Computed values

Within r²SCAN with HSE06 band edges, interstitial H in Pr2O2Te (I4/mmm) (in the growth that favours it most) is found to have a formation energy with the Fermi level at midgap of 1.59 eV.

F on S's site in GeSiS4 (I-4) (in the growth that favours it most) was studied in r²SCAN with HSE06 band edges, where its formation energy with the Fermi level at midgap equals 1.26 eV.

Within r²SCAN with HSE06 band edges, Al on Ga's site in Zn3GaAlSe6 (R3) (in the growth that favours it most) is found to have a formation energy with the Fermi level at midgap of -0.02 eV.

Within r²SCAN with HSE06 band edges, a sulfur vacancy defect in Ag2AlBS4 (I-4, no. 82) (in the growth limit that most favours this defect) (remark: further charges may be stable) is found to have a formation energy with the Fermi level at midgap of 2.15 eV.

Within r²SCAN with HSE06 band edges, an oxygen dopant on a nitrogen site in lithium nitride LiN3 (C2/m, no. 12) (Wyckoff position 4i (0.38, 0, 0.26), chemical potentials set by the decomposition products) is found to have a formation energy with the Fermi level at midgap of 3.46 eV.

A bromine vacancy defect in Ba3InSe4Br (I4/mcm, no. 140) (in the growth limit that most favours this defect) was studied in r²SCAN+rVV10 with HSE06 band edges, where its formation energy with the Fermi level at midgap equals 0.67 eV.

Within r²SCAN with HSE06 band edges, a fluorine dopant on a sulfur site in magnesium zinc sulfide MgZn3S4 (P-43m, no. 215) (in the growth limit that most favours this defect) is found to have a formation energy with the Fermi level at midgap of 1.48 eV.

Within r²SCAN with HSE06 band edges, a phosphorus dopant on a nitrogen site in c-Zr3N4 (in equilibrium with the host's decomposition products) is found to have a formation energy with the Fermi level at midgap of 5.62 eV.

Within r²SCAN with HSE06 band edges, F on O's site in Ba2Mg(BO3)2 (R-3m) (in the growth that favours it most) is found to have a formation energy with the Fermi level at midgap of 1.18 eV.

Within r²SCAN+rVV10 with HSE06 band edges, a germanium vacancy defect in Cs2GeCl6 (Fm-3m, no. 225) (in the growth limit that most favours this defect) is found to have a formation energy with the Fermi level at midgap of 5.14 eV.

A chlorine dopant on a sulfur site in 1T-ZrS2 (in the growth limit that most favours this defect) was studied in r²SCAN+rVV10 with HSE06 band edges (remark: further charges may be stable), where its formation energy with the Fermi level at midgap equals -0.40 eV.

A sulfur vacancy defect in Cu2SiS3 (Cmc2_1, no. 36) (Wyckoff position 8b at (0.16, 0.18, 0.38), most favourable chemical potential limit for the defect) was studied in r²SCAN with HSE06 band edges (remark: further charges may be stable), where its formation energy with the Fermi level at midgap equals 1.69 eV.